Calculations on intermetallic SrMgPdAg [R3m, #160] with DFT-r2SCAN yield a unit cell volume (hexagonal axes, 12 atoms) of 295.4 Å³ and a volume per atom of 24.61 Å³.
Calculations on AgBC4N2P2 [Cmm2, #35] with DFT-r2SCAN yield a unit cell volume (20 atoms) of 449.2 Å³.
Calculations on In2Te3 [I41md] with DFT-PBEsol yield a unit cell volume (20 atoms) of 813.1 Å³ and a volume per atom of 40.65 Å³.
Calculations on NbPt [Pmma] with PET-OMat-S (machine-learned potential) yield a unit cell volume (Z = 2) of 66.32 Å³ and a volume per atom of 16.58 Å³.
With PET-OMat-S (machine-learned potential), we obtain for barium iron selenide (BaFe2Se4) [I4/m, #87] (remark: not the ground state) a unit cell volume (14 atoms) of 351.2 Å³.
Calculations on GaPSSe3 [P1] with vdW-DF-cx yield a unit cell volume of 150.1 Å³, a number of atoms in the cell of 6 and a volume per atom of 25.01 Å³.
With SevenNet-l3i5 (machine-learned potential), we obtain for intermetallic YTiCu3Pd3 [Pm, #6] a unit cell volume of 125.5 Å³ and a number of formula units Z of 1.
With PET-OMat-S+D3(BJ) (machine-learned potential), we obtain for In4Se3S [P3m1] a unit cell volume (16 atoms) of 456.9 Å³.
Calculations on intermetallic Ag3ZnAl2 [Pmmn, #59] with DFT-r2SCAN yield a unit cell volume of 193.1 Å³ and a number of atoms in the cell of 12.
With PET-OMAD-S+D3(BJ) (machine-learned potential), we obtain for Ga4ScAlAs6 [Cm] a unit cell volume (Z = 2) of 549.6 Å³.
Calculations on cesium rubidium platinum telluride (Cs5RbPtTe2) [Amm2, #38] with r2SCAN+rVV10 yield a unit cell volume (18 atoms) of 815.2 Å³.
With DFT-r2SCAN, we obtain for intermetallic Pd2MnAl [P4/mmm, #123] a unit cell volume of 58.00 Å³ and a number of atoms in the cell of 4.